DFT results

Calculations on Tl₂Ce₂PaS₆ (C2/m) with r²SCAN+rVV10 yield an electron DOS mass mde of 4.8 m₀, an effective conduction band density of states (300 K) of 2.6e+20 cm^-3, a spacing of the two lowest conduction bands in the spin channel of the CBM of 0.00 eV, an energy separation to the opposite-spin conduction band minimum of 0.27 eV, an effective mass of a hole (m*h) of 12 m₀ and a hole density-of-states effective mass of 6.3 m₀. With r²SCAN+rVV10, we obtain for RbMgI3 (Pnma) (at 300 K) a phonon frequency below which 50% of the heat is carried of 28 1/cm and a phonon frequency below which 90% of the heat is carried of 75 1/cm. With PBEsol, we obtain for La2MoWN6 (R3) (on the lattice of Lu2MoWN6) an energy at which optical absorption first reaches 10 per micrometre of 1.307 eV, a reflectivity R(λ = 589 nm) of 44.58 %, an index of refraction at 589 nm of 4.225, an optical constant k at λ = 589 nm of 1.787, an index of refraction at 193 nm of 2.096 and an optical constant k at λ = 193 nm of 1.410. Calculations on BaZn₃Se₄ (P3₁21) with HSE06 yield a computed VBM–CBM gap of 2.35 eV. Calculations on LaRu₂Sb₂ (I4/mmm) with PBEsol yield a frequency of the lowest Γ-point optical mode (negative values denote imaginary frequencies) of 86.30 1/cm, a basal-plane resistivity due to electron-phonon scattering at 300 K of 66.74 uOhm cm, an e-ph resistivity at 300 K (I ∥ c) of 19.55 uOhm cm, an electron-phonon coupling constant λ of 0.452 and an electron mean free path λ (300 K) of 5.877 nm. Calculations on MnMo₂Se₄S₂ (Cc) with r²SCAN yield a mean Mn spin magnetic moment including the spin polarization it induces of 2.58 Bohr magnetons. Calculations on Ta₃Nb₂Fe₂ (I4/mmm) with r²SCAN yield a free-carrier plasma energy without interband screening of 4.16 eV, a lowest of the three principal unscreened plasma energies of 2.81 eV, a ħω of the lowest plasmon of 20.92 eV, a plasmonic FOM (−Re ε/Im ε) at 633 nm of 0.14, a total solar absorptance of an opaque surface of 34 % and a VLT (10 nm film) of 16 %. With r²SCAN+U, we obtain for Cs₂Cu₃PdF₁₂ (R3̄m) a largest magnetic moment from the spin density integrated over an atomic sphere of 0.80 Bohr magnetons. With the bands' velocities (r²SCAN, with PBEsol's spin-orbit correction), we obtain for ThRhPd₂ (P4/mmm) (spin-orbit: if heavy) an unscreened plasma frequency ωp from the r²SCAN functional of 4.31 eV. With r²SCAN + spin-orbit coupling, we obtain for electrons in CsIO3 (R3m) a (PF/τ)_max (300 K) of 3.5 ×10¹⁰ W/(m K² s), a (PF/τ)_max (600 K) of 13 ×10¹⁰ W/(m K² s) and a (PF/τ)_max (900 K) of 28 ×10¹⁰ W/(m K² s). Calculations on a cobalt-on-gallium substitution (CoGa) in Ba₂InGaO₅ (Imma) (growth conditions giving the lowest defect formation energy) with r²SCAN with HSE06 band edges yield a defect formation energy at the valence band maximum (q = +1) of -0.72 eV and a defect formation energy at the valence band maximum (q = -1) of 2.24 eV. With r²SCAN, we obtain for Sc₂ZrZn₅ (Amm2) a Re εr at 633 nm wavelength of -2.9 and an ε″(633 nm) of 18. With r²SCAN+rVV10, we obtain for C₂H₁₂F₆N₂Si (C2/c) an electron band mass of 1.00 m₀. With r²SCAN with HSE06 band edges, we obtain for a native hafnium interstitial (Hfᵢ) in HfS₂ (Fd3̄m) (remark: Its formation energy is below zero at every Fermi level, so either the crystal takes up this defect in bulk, or a competing phase that would limit it isn't listed) a transition level (+4/+3) above Ev of 1.36 eV, a transition level (+4/+3) below Ec of 0.07 eV, a triple donor level (+3/+2) above Ev of 1.40 eV, a triple donor level (+3/+2) below Ec of 0.04 eV, a double donor level (+2/+1) above Ev of 1.42 eV and a double donor level (+2/+1) below Ec of 0.02 eV. With r²SCAN, we obtain for LaSiO (R3̄m) a mass density of 5.01 g/cm3, a decomposition energy (negative if stable) of 20 meV per atom and a cohesive energy Ec of 6.11 eV atom⁻¹. With r²SCAN, we obtain for Ca₂ZnN (Cmcm) an ωp of 3.21 eV, a root mean square (RMS) electron velocity on the Fermi surface of 4.88 ×10⁵ m/s, a product of resistivity and mean free path of 26.4 ×10⁻¹⁶ Ω m², a minimum plasma energy ħω_p of 0.58 eV, a maximum plasma energy ħω_p of 4.26 eV and a ρλ along the most favorable axis of 17.8 ×10⁻¹⁶ Ω m². Calculations on electrons in chalcopyrite AgGaSe2 (I-42d) with r²SCAN + spin-orbit coupling yield a (PF/τ)_max (300 K) of 1.2 ×10¹⁰ W/(m K² s), a (PF/τ)_max (600 K) of 3.3 ×10¹⁰ W/(m K² s) and a (PF/τ)_max (900 K) of 6.0 ×10¹⁰ W/(m K² s). With AM05, we obtain for HfWNb2C4 (Pmmm) (remark: doubtful: it includes the strain energy of another functional's geometry) a formation energy of -0.55 eV atom⁻¹. With PBEsol+DMFT, we obtain for SnB2VO6 (R-3) (-0.8% uniaxial strain along [0001]) a highest long-lived on-site d-electron moment in the paramagnetic (PM) phase of 0.995 Bohr magnetons and an instantaneous d-shell moment (maximum over sites) of 1.527 Bohr magnetons. Calculations on RbLiScBr₅ (C2/c) with r²SCAN+rVV10 yield a hull distance of 43 meV per atom, a cohesive energy Ec of 3.65 eV atom⁻¹ and a mass density of 3.54 g/cm3. Calculations on C₁₀H₂₄Cl₃CuN (P1̄) with HSE06 yield a computed VBM–CBM gap of 2.80 eV. Calculations on C₁₄H₁₂N₂NiO₂ (P2₁/c) with r²SCAN+rVV10 yield a formation energy of -0.15 eV atom⁻¹. With r²SCAN, we obtain for Mg₆Rh₅Ag (Cmmm) a Vzz(Ag) of -1.62 ×10²¹ V/m² and an EFG asymmetry parameter η at the Ag site of 0.86. With HSE06, we obtain for MgHg₂Zn₂Te₅ (R3m) a formation energy of -0.55 eV atom⁻¹. With HSE06 + spin-orbit coupling, we obtain for 2H-MoSe₂ an undoped electrical conductivity over relaxation time along the a axis at 900 K of 0.0025 ×10¹⁸ per Ω m s and an undoped conductivity σ along lattice vector c divided by scattering time τ at 900 K of 0.0021 ×10¹⁸ per Ω m s. Calculations on PdAuF₅ (P1̄) (300 K) with r²SCAN yield a phonon thermal conductivity along the a axis of 2.1 W m-1 K-1, a b-direction phonon thermal conductivity kph of 2.6 W m-1 K-1 and a lattice thermal conductivity along the c axis of 2.9 W m-1 K-1. Calculations on Y6Sn2SbTe3 (C2/m) with r²SCAN+rVV10 yield an Y 4d projected DOS at the Fermi level (states/eV per Y atom) of 0.32, a Sn 5s projected DOS at the Fermi level (states/eV per Sn atom) of 0.001, a Sn 5p projected DOS at the Fermi level (states/eV per Sn atom) of 0.099, a Sb 5s projected DOS at the Fermi level (states/eV per Sb atom) of 0.001, a Sb 5p projected DOS at the Fermi level (states/eV per Sb atom) of 0.055 and a Te 5s projected DOS at the Fermi level (states/eV per Te atom) of 0.002. Calculations on BaPt₂ZnIn (I4̄m2) with r²SCAN (remark: metallic, and in good metals electrons carry most of the heat) yield a K/μ of 3.93, a compressional wave velocity of 3.31 km s⁻¹, a transverse wave speed cT of 1.44 km s⁻¹, an average speed of sound of 1.63 km s⁻¹, a Debye temperature (ΘD) of 171 K and a κL,min of 0.43 W m-1 K-1. With PBE0, we obtain for HfZr₃O₈ (C222) a computed VBM–CBM gap of 6.40 eV. Calculations on a copper-on-magnesium substitution (CuMg) in MgBe₂S₃ (Cc) with the study of a defect (r²SCAN, against HSE06's band edges) yield a ΔHf of the defect at EF = E_VBM + Eg/2 in its most favorable growth limit of -0.08 eV. With HSE06, we obtain for Ba₃GeAs (P2₁/m) a computed VBM–CBM gap of 0.00 eV. Calculations on Ta₁₁Ga₄ (P2/m) with r²SCAN yield a Ta 5d orbital occupancy per atom of 4.0, a mean energy of the filled tantalum 5d states measured from the Fermi level of -2.12 eV, a Ga 4s orbital occupancy per atom of 1.0, a mean energy of the filled gallium 4s states measured from the Fermi level of -7.40 eV, a Ga 4p orbital occupancy per atom of 2.4 and a mean energy of the filled gallium 4p states measured from the Fermi level of -3.46 eV.